## Sr2CaTi3O9 in Pm, monoclinic
rigid-ion Morse (force field) results
volume of the conventional unit cell (Z = 4): 710.3 Å³
volume per atom: 11.84 Å³

## CoPdSi2 in P21
DFT-PBEsol results
volume of the conventional unit cell: 97.43 Å³
number of atoms in the cell: 8
volume per atom: 12.18 Å³

## MnFe4Ir8 in Cm, monoclinic
DFT-r2SCAN results
volume of the conventional unit cell: 352.8 Å³
number of atoms in the cell: 26

## LiScPdGe in P4/nmm, tetragonal
DFT-PBEsol results
volume of the conventional unit cell (Z = 2): 130.5 Å³